| crystal | space group | theory | remark | result |
|---|---|---|---|---|
| Si2Se3S | Fmm2, #42 | r²SCAN | doubtful: it relaxed to a cell whose proportions differ from the given one's by over 8% | volume of the unit cell 547.2 Å³; number of formula units Z 4; volume per atom 22.80 Å³ |
| zirconium monoboride | Cmcm, #63 | r²SCAN | - | unit cell volume 108.3 Å³; number of formula units Z 4; volume per atom 13.54 Å³ |
| L12 TaRh3 | - | MACE-MPA-0 (machine-learned potential) | - | volume of the conventional unit cell 59.46 Å³; number of atoms in the cell 4; volume per atom 14.87 Å³ |
| La2NiCu3Ge4 | P-4m2, #115 | r²SCAN | - | volume of the conventional unit cell (Z = 1) 178.7 Å³ |
| Sc2NbFe9 | R-3m, #166 | r²SCAN | - | unit cell volume (hexagonal axes) 498.2 Å³; number of atoms in the cell 36; volume per atom 13.84 Å³ |
| Na2YAgI5Br | P1, #1 | HSE | - | unit-cell volume 389.8 Å³; number of formula units Z 1 |
| Cs2Cu3Se4 | Fmmm, #69 | r²SCAN | - | unit cell volume (Z = 4) 1051 Å³ |
| La3Ru4Ir4B6 | Fmmm | r²SCAN | - | unit cell volume 961.5 Å³; number of formula units Z 4 |
| C11b tungsten disilicide | - | GGA-PBEsol | - | cell volume 80.27 Å³; number of formula units Z 2; volume per atom 13.38 Å³ |
| LaRhPt | Imma, #74 | r²SCAN | - | conventional cell volume (Z = 4) 231.1 Å³ |
| NaAtF6 | R-3, #148 | r²SCAN | - | volume of the conventional unit cell (hexagonal axes) 394.8 Å³; number of formula units Z 3; volume per atom 16.45 Å³ |
| NiAs-type chromium antimonide | P6_3/mmc, #194 | SevenNet-0 (machine-learned potential) | - | unit cell volume (Z = 2) 82.16 Å³; volume per atom 20.54 Å³ |
| SbO | Pm-3m | r2SCAN+rVV10 | - | unit cell volume 98.51 Å³; number of atoms in the cell 6; volume per atom 16.42 Å³ |
| K3GaSe3 | P2_1/c, #14 | r2SCAN+rVV10 | - | conventional cell volume (28 atoms) 849.2 Å³ |
| CuCoIn2Se5 | P1, #1 | r2SCAN+rVV10 | - | volume of the unit cell 1668 Å³; number of atoms in the cell 72 |
| La2Ni2SnSiN2 | P4mm, #99 | r²SCAN | - | unit cell volume 133.4 Å³; number of formula units Z 1; volume per atom 16.67 Å³ |